Calculated properties

When K2ScIO6 (Fm-3m, cubic) is calculated with AFQMC on cohesion (against r²SCAN), the correction by AFQMC to the cohesive energy is -0.01 eV per atom.